formula, space group, method, remark, result
C4H6ClLiO6, P-1, r²SCAN+rVV10, -, E_above_hull 595 meV atom⁻¹; cohesive energy (E_coh) 4.14 eV per atom; ρ 1.81 g/cm³
AsPO5, C2/c, r2SCAN, -, E_above_hull 14 meV atom⁻¹; cohesive energy (E_coh) 4.65 eV per atom; ρ 4.15 g/cm³
C12H13CsO9, #2, r²SCAN+rVV10, -, E_above_hull 151 meV atom⁻¹; cohesive energy (E_coh) 4.95 eV per atom; ρ 2.19 g/cm³
PuHfO3, #62, r2SCAN, -, E_above_hull 99 meV atom⁻¹; cohesive energy (E_coh) 7.02 eV per atom; ρ 11.6 g/cm³; ΔHf (incl. SOC) -3.341 eV per atom
Na2CdPtO4, #10, r2SCAN, -, E_above_hull 43 meV atom⁻¹; cohesive energy (E_coh) 3.81 eV per atom; ρ 7.21 g/cm³; ΔHf (incl. SOC) -1.284 eV per atom
BaYb2O4, #62, r2SCAN, -, E_above_hull 0.0 meV atom⁻¹; cohesive energy (E_coh) 5.79 eV per atom; ρ 8.67 g/cm³; ΔHf (incl. SOC) -3.329 eV per atom
magnesium tetrafluoroborate, #12, r²SCAN+rVV10, -, E_above_hull 0.0 meV atom⁻¹; cohesive energy (E_coh) 5.27 eV per atom; ρ 2.71 g/cm³
RbCdGaF6, #74, r2SCAN, -, E_above_hull 19 meV atom⁻¹; cohesive energy (E_coh) 3.93 eV per atom; ρ 4.53 g/cm³
(C2H10N2)Br2, #12, r²SCAN+rVV10, -, E_above_hull 79 meV atom⁻¹; cohesive energy (E_coh) 3.62 eV per atom; ρ 2.20 g/cm³
HfP2S6, #84, r2SCAN, -, E_above_hull 25 meV atom⁻¹; cohesive energy (E_coh) 4.20 eV per atom; ρ 3.28 g/cm³; ΔHf (incl. SOC) -0.774 eV per atom
Li3Tl3CaI8, #166, r²SCAN+rVV10, -, E_above_hull 29 meV atom⁻¹; cohesive energy (E_coh) 2.90 eV per atom; ρ 5.22 g/cm³; ΔHf (incl. SOC) -1.139 eV per atom
Sr2Be2SnO6, #166, r2SCAN, -, E_above_hull 65 meV atom⁻¹; cohesive energy (E_coh) 5.56 eV per atom; ρ 5.05 g/cm³; ΔHf (incl. SOC) -2.697 eV per atom
Sr3GeH2, #63, r²SCAN+rVV10, -, E_above_hull 53 meV atom⁻¹; cohesive energy (E_coh) 3.05 eV per atom; ρ 3.73 g/cm³
Ba4GaIr2O10, #36, r2SCAN, -, E_above_hull 13 meV atom⁻¹; cohesive energy (E_coh) 5.30 eV per atom; ρ 7.67 g/cm³; ΔHf (incl. SOC) -2.153 eV per atom
Ho4OsBr4, #15, r²SCAN+rVV10, 4f levels left out, E_above_hull 0.0 meV atom⁻¹; ρ 7.82 g/cm³; ΔHf (incl. SOC) -1.487 eV per atom
K4La3BiS8, R-3m, r²SCAN+rVV10, -, E_above_hull 0.0 meV atom⁻¹; cohesive energy (E_coh) 4.61 eV per atom; ρ 3.82 g/cm³; ΔHf (incl. SOC) -1.869 eV per atom
magnesium metavanadate, #38, r2SCAN, -, E_above_hull 81 meV atom⁻¹; cohesive energy (E_coh) 5.72 eV per atom; ρ 2.77 g/cm³
Ag2OsCl4F2, C2/m, r²SCAN+rVV10, -, E_above_hull 74 meV atom⁻¹; cohesive energy (E_coh) 3.39 eV per atom; ρ 4.77 g/cm³; ΔHf (incl. SOC) -0.952 eV per atom
Tl2TiSb2Se6, #12, r²SCAN+rVV10, -, E_above_hull 16 meV atom⁻¹; cohesive energy (E_coh) 3.48 eV per atom; ρ 6.28 g/cm³; ΔHf (incl. SOC) -0.593 eV per atom
Ra3MnSn2O9, #164, r²SCAN+U, -, E_above_hull 86 meV atom⁻¹; ρ 8.87 g/cm³; ΔHf (incl. SOC) -2.374 eV per atom
Na3CoPd3O8, #12, r²SCAN+U, -, E_above_hull 62 meV atom⁻¹; ρ 5.47 g/cm³
RbBaCl3, #161, r²SCAN+rVV10, -, E_above_hull 88 meV atom⁻¹; cohesive energy (E_coh) 4.04 eV per atom; ρ 2.89 g/cm³
BaSrMgAsP, #36, r²SCAN+rVV10, -, E_above_hull 46 meV atom⁻¹; cohesive energy (E_coh) 3.75 eV per atom; ρ 4.03 g/cm³
TlCuMnS2, #119, r2SCAN, -, E_above_hull 0.0 meV atom⁻¹; cohesive energy (E_coh) 3.70 eV per atom; ρ 6.24 g/cm³; ΔHf (incl. SOC) -0.644 eV per atom
K3SiSe3, C2/m, r²SCAN+rVV10, -, E_above_hull 0.0 meV atom⁻¹; cohesive energy (E_coh) 3.48 eV per atom; ρ 3.02 g/cm³
K3Tl3PbBr8, #166, r²SCAN+rVV10, -, E_above_hull 33 meV atom⁻¹; cohesive energy (E_coh) 3.01 eV per atom; ρ 4.64 g/cm³; ΔHf (incl. SOC) -1.304 eV per atom
FrHCl6, #12, r²SCAN+rVV10, -, E_above_hull 27 meV atom⁻¹; ρ 3.23 g/cm³; ΔHf (incl. SOC) -0.844 eV per atom
Na4Ag2AsP, Amm2, r2SCAN, -, E_above_hull 1 meV atom⁻¹; cohesive energy (E_coh) 2.49 eV per atom; ρ 3.89 g/cm³
BiSbS3, #62, r²SCAN+rVV10, -, E_above_hull 25 meV atom⁻¹; cohesive energy (E_coh) 3.28 eV per atom; ρ 5.33 g/cm³; ΔHf (incl. SOC) -0.292 eV per atom
Na2LiIrCl6, #146, r2SCAN, -, E_above_hull 20 meV atom⁻¹; cohesive energy (E_coh) 3.39 eV per atom; ρ 3.21 g/cm³; ΔHf (incl. SOC) -1.529 eV per atom
Fe3B7O13I, R3c, r²SCAN+U, -, E_above_hull 0.0 meV atom⁻¹; ρ 4.16 g/cm³; ΔHf (incl. SOC) -2.336 eV per atom
K4Np3MoO12, Im-3m, r2SCAN, -, E_above_hull 80 meV atom⁻¹; cohesive energy (E_coh) 5.59 eV per atom; ρ 6.39 g/cm³; ΔHf (incl. SOC) -2.797 eV per atom